Calculated properties

Pd4Se5S3 (R3, no. 146) by r²SCAN -> unit cell volume (hexagonal axes) 690.1 Å³, number of formula units Z 3
FeI2 (P-3m1, no. 164) by revPBE+D3 (remark: D3 may have made this false) -> volume of the conventional unit cell 88.17 Å³, number of formula units Z 1
Pd2AuCd (P4/mmm, no. 123) by r²SCAN -> unit cell volume 66.12 Å³, number of atoms in the cell 4
InCoSb (F-43m) by r²SCAN -> volume of the conventional unit cell 232.6 Å³, number of formula units Z 4, volume per atom 19.38 Å³
Cu2ZnPbS4 (I-4) by PET-OMAD-S (machine-learned potential) -> unit-cell volume (Z = 2) 322.4 Å³
LuGaO3 (C2/m) by SevenNet-0 (machine-learned potential) -> unit cell volume (Z = 4) 263.4 Å³
AgCuIn2 (P-3m1, no. 164) by GGA-PBEsol -> cell volume 80.52 Å³, number of atoms in the cell 4, volume per atom 20.13 Å³
Ba2Sb3 (Immm, no. 71) by r²SCAN+rVV10 -> unit cell volume (Z = 2) 357.2 Å³
Ba3CuAg (P21/m) by r²SCAN+rVV10 -> volume of the conventional unit cell 425.9 Å³, number of formula units Z 2
Ga2SeS (P63mc, no. 186) by HSE06+D3 -> cell volume V 178.2 Å³, number of formula units Z 2, volume per atom 22.27 Å³
orthorhombic SiS2 by HSE06+D3 -> volume of the unit cell (Z = 4) 313.3 Å³
Ba2SrSeO6 (Fm-3m, no. 225) by r²SCAN -> unit cell volume (40 atoms) 588.1 Å³
Y2ZnS4 (Fd-3m) by r²SCAN -> conventional cell volume (Z = 8) 1322 Å³
CdAg3 (Pm-3m) by WC -> volume of the conventional unit cell 69.61 Å³, number of atoms in the cell 4, volume per atom 17.40 Å³
Mg3Zn2Se2Te3 (R3m, no. 160) by r²SCAN -> cell volume V (hexagonal axes) 865.4 Å³, number of atoms in the cell 30, volume per atom 28.85 Å³
Pb3CrO6 (P21, no. 4) by HSE -> conventional cell volume (Z = 2) 353.0 Å³, volume per atom 17.65 Å³
VPtSi (F-43m) by r²SCAN -> unit cell volume (12 atoms) 195.4 Å³
Sb2TeSe2 (P21/m, no. 11) by r²SCAN+rVV10 -> unit-cell volume (Z = 2) 304.5 Å³
Pt5Ge (C2/m, no. 12) by r²SCAN -> cell volume V (Z = 2) 184.2 Å³
ZnGa2As2S (Imm2) by r²SCAN -> volume of the unit cell (12 atoms) 261.0 Å³
MoO2 (R3m) by r²SCAN+rVV10 -> conventional cell volume (hexagonal axes, Z = 3) 100.6 Å³
CdZn4S5 (R3m, no. 160) by GGA-PBEsol -> cell volume (hexagonal axes) 608.0 Å³, number of formula units Z 3, volume per atom 20.27 Å³
Pt11CuGe24 (P2/m, no. 10) by r²SCAN -> volume of the unit cell (Z = 1) 634.0 Å³
CaGeN2 (R-3m, no. 166) by r²SCAN -> unit cell volume (hexagonal axes) 212.7 Å³, number of formula units Z 3
zinc-blende CdS (F-43m) by MACE-MPA-0 (machine-learned potential) -> unit cell volume (Z = 4) 210.5 Å³, volume per atom 26.31 Å³
KPuSiSe4 (P-1, no. 2) by r²SCAN+rVV10 -> unit cell volume (Z = 2) 391.7 Å³
SbTe (P-3m1, no. 164) by r²SCAN+rVV10 -> conventional cell volume (12 atoms) 388.8 Å³
Ba4Ca8Al3Pb (Cm, no. 8) by PET-OMat-S (machine-learned potential) -> cell volume V (Z = 2) 1277 Å³
Mg2C (Fm-3m) by GGA-PBEsol -> volume of the conventional unit cell (Z = 4) 159.6 Å³
Rb2PbSb2 (Ibam, no. 72) by GGA-PBEsol -> cell volume (20 atoms) 874.2 Å³
TiZrS3O (Amm2, no. 38) by GGA-PBE -> unit cell volume 221.7 Å³, number of formula units Z 2, volume per atom 18.47 Å³
La2LuAlO6 (Pm, no. 6) by GGA-PBEsol -> volume of the conventional unit cell (Z = 1) 157.0 Å³